DFT results

* CaPt$_{2}$AuB [P4mm]: r²SCAN total magnetic moment 0.00 μB/formula unit
* KPt$_{2}$AgAu$_{2}$ [Cmmm]: r²SCAN total magnetic moment 0.00 μB/formula unit
* WMoS$_{4}$ [P-6]: r2SCAN+rVV10 total magnetic moment 0.00 μB/formula unit
* RbLuSe$_{2}$ [P6$_{3}$mc]: r2SCAN+rVV10 total magnetic moment 0.00 μB/formula unit